Computed values

[vdW-DF-C09] BiNbTe4 (P21/m): conventional cell volume (12 atoms) = 353.5 Å³
[r2SCAN] Y3Cu4Ge4 (Immm): unit cell volume (Z = 2) = 385.2 Å³, volume per atom = 17.51 Å³
[r2SCAN] ε-NbN (P63/mmc): cell volume (Z = 4) = 86.08 Å³
[r2SCAN] Fe8Rh3Pd (P4/nmm): cell volume = 309.8 Å³, number of atoms in the cell = 24
[LDA] XA-type Mn2FeAl (remark: doubtful): cell volume = 171.9 Å³, number of atoms in the cell = 16
[WC] Hg1 Mg3 S2 Se2 (P3m1, trigonal): unit-cell volume = 200.8 Å³, number of formula units Z = 1
[r2SCAN] Al1 F7 Sn1 (P3_121, trigonal): volume of the conventional unit cell (Z = 6) = 738.7 Å³
[HSE06] CuHgInTe3 (C2221): unit cell volume = 771.4 Å³, number of formula units Z = 4